Calculated properties

crystal & space group & theory & unit cell volume (Z = 1) [Å³] & volume per atom [Å³] \\
\hline
trigonal Rb3Cu2NiCl9 & P-3m1, #164 & r2SCAN+U & 345.2 & 23.01 \\